Simulation summary

| compound | space group | system | functional | remark | result |
|---|---|---|---|---|---|
| Ta7AlN8 | Fm-3m, cubic | - | DFT (r2SCAN) | - | reflectance (450 nm) 74 %; reflectance (550 nm) 81 %; reflectance (633 nm) 84 %; reflectance (650 nm) 84 % |
| PtSe2 | Pbca, orthorhombic | - | r²SCAN+rVV10 | - | gap slope with pressure -151 meV/GPa; computed gap slope with log volume 4.59 eV; computed least direct gap slope with log volume 7.16 eV; hydrostatic bulk modulus 30.3 GPa |
| Al2Ga2MgCa | P-3m1, trigonal | - | DFT (r2SCAN) | - | computed band gap 0.00 eV |
| Ni4Zn3Sb2O12 | C2/c, monoclinic | - | r²SCAN+U shifted to the HSE06 gap | - | computed onset above band gap 1.20 eV; onset of direct absorption at 10 per μm 4.56 eV; direct absorption at 589 nm 0.00 per μm; efficiency of an ideal solar cell 0.5 μm thick by direct absorption 3.2 % |
| BeCd3O4 | Pmn21, orthorhombic | at 300 K | DFT (r2SCAN) | - | frequency below which heat is carried (50%) 47 cm-1; frequency below which heat is carried (90%) 105 cm-1 |
| Al4PdRu3 | Im-3m, cubic | - | DFT-PBEsol | - | bulk modulus 210 GPa |
| Gd3Ga5O12 | Ia-3d | - | DFT (r2SCAN) | - | electrons per atom (filled shells, Gd 5d) 1.1; band centre from the valence band top (filled shells, Gd 5d) -2.33 eV; electrons per atom (filled shells, Gd 4f) 7.1; band centre from the valence band top (filled shells, Gd 4f) -1.92 eV; electrons per atom (filled shells, Ga 4s) 0.5; band centre from the valence band top (filled shells, Ga 4s) -5.23 eV |
| PbB4O7 | Pmn21, orthorhombic | point defect F_O, site 2a at 0 0.76 0.39 | r²SCAN with HSE06 band edges | further charges may be stable | transition level above valence band (+1/-1) 4.86 eV; transition level below conduction band (+1/-1) 0.76 eV |
| AgCmSe2 | P-421m, tetragonal | - | r²SCAN+rVV10 | - | sizes of spin moments (with spin-orbit coupling, Cm) 6.56 μB |
| SnPtTe | Pca21, orthorhombic | point defect H_i, in the growth that favours it most | r²SCAN with HSE06 band edges | - | formation energy with Fermi level at valence band top (charge +1) 1.08 eV; formation energy with Fermi level at valence band top (charge 0) 1.24 eV |
| PtRb2I4Br2 | I4/mmm, tetragonal | - | hybrid DFT (HSE06) | - | computed band gap 1.03 eV |
| LaRh (010) on a KMgF3 (100) substrate, lattice match 2 | - | - | r²SCAN+rVV10 | this method failed a lab check: work of separation | work of separation 0.563 J/m² |